Calculations on Sr4Rh9Ga5 (space group #166) with DFT (r2SCAN) yield a small-sphere absorption in water over the 400–700 nm range of 23 μm²/μm³ and a small-sphere absorption in water over the 700–1350 nm range of 5.0 μm²/μm³. Calculations on Mg3RhPt2 (space group #164) with DFT (r2SCAN) yield a small-sphere absorption in water over the 400–700 nm range of 20 μm²/μm³ and a small-sphere absorption in water over the 700–1350 nm range of 4.1 μm²/μm³. Calculations on SrPd4Sn12 (space group #204) with DFT (r2SCAN) yield a small-sphere absorption in water over the 400–700 nm range of 13 μm²/μm³ and a small-sphere absorption in water over the 700–1350 nm range of 3.7 μm²/μm³. With DFT (r2SCAN), we obtain for La6Ru2Sn (space group #12) a small-sphere absorption in water over the 400–700 nm range of 14 μm²/μm³ and a small-sphere absorption in water over the 700–1350 nm range of 4.8 μm²/μm³. Calculations on ScRh3Sn2 (space group #164) with DFT (r2SCAN) yield a small-sphere absorption in water over the 400–700 nm range of 13 μm²/μm³ and a small-sphere absorption in water over the 700–1350 nm range of 8.3 μm²/μm³. With DFT (r2SCAN), we obtain for HfPS (space group #71) a small-sphere absorption in water over the 400–700 nm range of 4.9 μm²/μm³ and a small-sphere absorption in water over the 700–1350 nm range of 6.4 μm²/μm³. Calculations on Y2MgRu (space group Pnma) with DFT (r2SCAN) yield a small-sphere absorption in water over the 400–700 nm range of 16 μm²/μm³ and a small-sphere absorption in water over the 700–1350 nm range of 5.4 μm²/μm³. Calculations on Sr2Pd5Pt5 (space group Pmmm) with DFT (r2SCAN) yield a small-sphere absorption in water over the 400–700 nm range of 17 μm²/μm³ and a small-sphere absorption in water over the 700–1350 nm range of 4.2 μm²/μm³. With DFT (r2SCAN), we obtain for CoPt4 (space group #139) a small-sphere absorption in water over the 400–700 nm range of 12 μm²/μm³ and a small-sphere absorption in water over the 700–1350 nm range of 2.6 μm²/μm³. With DFT (r2SCAN), we obtain for Ag2Ga13 (space group R-3m) a small-sphere absorption in water over the 400–700 nm range of 7.6 μm²/μm³ and a small-sphere absorption in water over the 700–1350 nm range of 2.6 μm²/μm³. With DFT (r2SCAN), we obtain for BaZn2Ga (space group Amm2) a small-sphere absorption in water over the 400–700 nm range of 14 μm²/μm³ and a small-sphere absorption in water over the 700–1350 nm range of 6.3 μm²/μm³. Calculations on Ir3Zn5 (space group #65) with DFT (r2SCAN) yield a small-sphere absorption in water over the 400–700 nm range of 17 μm²/μm³ and a small-sphere absorption in water over the 700–1350 nm range of 6.2 μm²/μm³. With r²SCAN+rVV10, we obtain for La2N (space group #166) a small-sphere absorption in water over the 400–700 nm range of 30 μm²/μm³ and a small-sphere absorption in water over the 700–1350 nm range of 7.3 μm²/μm³. With DFT (r2SCAN), we obtain for Pd3Al2 (space group #194) a small-sphere absorption in water over the 400–700 nm range of 17 μm²/μm³ and a small-sphere absorption in water over the 700–1350 nm range of 4.6 μm²/μm³. Calculations on YIrIn5 (space group #123) with DFT (r2SCAN) yield a small-sphere absorption in water over the 400–700 nm range of 14 μm²/μm³ and a small-sphere absorption in water over the 700–1350 nm range of 5.5 μm²/μm³. Calculations on Ta2VB6 (space group P6/mmm) with DFT (r2SCAN) yield a small-sphere absorption in water over the 400–700 nm range of 19 μm²/μm³ and a small-sphere absorption in water over the 700–1350 nm range of 3.9 μm²/μm³.